Simulation summary

EuSiF6 (space group R-3m, rhombohedral) | DFT (r2SCAN) | magnetic moment: 0.88 μB/atom
CrFeCo14 (space group P4/mmm, tetragonal) | DFT (r2SCAN) | magnetic moment: 1.55 μB/atom
Yb2Be2NiSi2O10 (space group P2_1/c, monoclinic) | r2SCAN+U | magnetic moment: 0.00 μB/atom
Fr2EuBr4 (space group I4/mmm, tetragonal) | r2SCAN+rVV10 | magnetic moment: 1.00 μB/atom
CrVO4 (space group C2/m), on the lattice of NiVO4 | DFT (r2SCAN) | magnetic moment: 0.50 μB/atom
Fe7RhN2 (space group Fm-3m, cubic) | DFT (r2SCAN) | magnetic moment: 2.01 μB/atom
RuO3 (space group P6_322, hexagonal) | DFT (r2SCAN) | magnetic moment: 0.00 μB/atom
Hf4FeAl (space group P4/mcc) | DFT (r2SCAN) | magnetic moment: 0.00 μB/atom
VSF3 (space group P2_1/c, monoclinic) | r2SCAN+U | magnetic moment: 0.00 μB/atom
VTe2 (space group P-6m2), +2% biaxial strain in the (0001) plane, other dimensions held | rVV10 | magnetic moment: 0.33 μB/atom
Bi2ClF5 (space group Immm) | r2SCAN+rVV10 | magnetic moment: 0.00 μB/atom
IrCo2Al, (110)-oriented slab, film thickness ~7 Å | DFT (r2SCAN) (remark: doubtful: the cell isn't fully relaxed) | magnetic moment: 1.02 μB/atom
MgTe (space group I-43m, cubic) | r2SCAN+rVV10 | magnetic moment: 0.00 μB/atom
Hf5Te4 (space group I4/m) | DFT (r2SCAN) | magnetic moment: 0.00 μB/atom
AlCr5Se8 (space group F-43m, cubic) | DFT (r2SCAN) | magnetic moment: 1.21 μB/atom
EuAuIn2 (space group Cmcm) | DFT (r2SCAN) | magnetic moment: 1.77 μB/atom
CrVO3 (space group P1, triclinic) | r2SCAN+U | magnetic moment: 0.20 μB/atom
B19 TiAu | DFT (r2SCAN) | magnetic moment: 0.58 μB/atom
PbSiC2 (space group Pna2_1, orthorhombic) | DFT (r2SCAN) | magnetic moment: 0.00 μB/atom
AgZrO3 (space group Im-3, cubic) | DFT (r2SCAN) (remark: the magnetic order is undecided) | magnetic moment: 0.10 μB/atom
LuVO3 (space group Pnma), (100) surface, 11.1 Å film | hybrid DFT (HSE06) | magnetic moment: 0.40 μB/atom
ZrFeC (space group P-62m, hexagonal) | DFT (r2SCAN) | magnetic moment: 0.00 μB/atom
ZrCoIn (space group P-62m, hexagonal) | DFT (r2SCAN) | magnetic moment: 0.12 μB/atom
AgMgFeF6 (space group P-31c) | hybrid DFT (HSE06) (remark: the magnetic order is undecided) | magnetic moment: 0.00 μB/atom
Ba2Pt3SnO12 (space group Cm, monoclinic) | DFT (r2SCAN) | magnetic moment: 0.22 μB/atom
ZnMoS4 (space group I-4, tetragonal) | DFT (r2SCAN) | magnetic moment: 0.00 μB/atom
Ti6Os5Zn (space group P4/mmm, tetragonal) | DFT (PBEsol) | magnetic moment: 0.00 μB/atom
FeRh4Al3 (space group P4/mmm) | DFT (r2SCAN) | magnetic moment: 0.00 μB/atom
Pb5InTe4 (space group I4/mmm, tetragonal) | DFT (PBEsol) | magnetic moment: 0.00 μB/atom
Sr3ScTiO6 (space group R-3c, rhombohedral) | DFT (r2SCAN) (remark: the magnetic order is undecided) | magnetic moment: 0.00 μB/atom
Pt2B (space group P6_3/mmc, hexagonal) | DFT (r2SCAN) | magnetic moment: 0.00 μB/atom
Pb3Sb8S15 (space group C2/c, monoclinic) | r2SCAN+rVV10 | magnetic moment: 0.00 μB/atom